DFT results

## NaHBrI in Pm
r²SCAN results
mean distance from the Na site to its 6 nearest neighbours: 3.214 Å